Simulation summary

| crystal | space group | case | method | result |
|---|---|---|---|---|
| Pd2Te3 | R-3, no. 148 | - | r²SCAN | elastic stiffness constant C15 -5.9 GPa |
| Ti2VS2Se4 | P3m1, no. 156 | with the lattice vectors of Nb2VS2Se4 | rev-vdW-DF2 | average DOS within approximately ±0.2 eV of the Fermi level 0.392 states/eV per atom; spin polarization P close to the Fermi level -38.34 %; highest spin moment of any atom 0.730 Bohr magnetons |
| Ti3C2N | Immm, no. 71 | - | r²SCAN with the coupling to phonons | γ (r2SCAN, with SOC correction if any) 4.84 mJ/(mol K²) |
| Ag3PS4 | P-43m, no. 215 | - | r²SCAN-L | E_form -0.2 eV per atom |